Calculated properties

| crystal | symmetry | case | method | change in resistivity ρ on lowering the assumed scattering rate from Γ to Γ/10 [%] | DMFT-calculated S²/ρ in the PM phase at 600 K [μW/(cm K²)] | κ$_{e}$(600 K) from paramagnetic DMFT [W/(m·K)] |
|---|---|---|---|---|---|---|
| Mn$_{3}$CoSi (manganese cobalt silicide) | P2$_{1}$3, #198 | double counting: fixed, bands: r2scan, kelvin: 600 | r2SCAN+DMFT at 600 K with a fixed double counting | 5 | 0.0 | 11.6 |